Computed values

## Ti3Mo3Si4 [Amm2]
r²SCAN results
volume of the unit cell (20 atoms): 291.8 Å³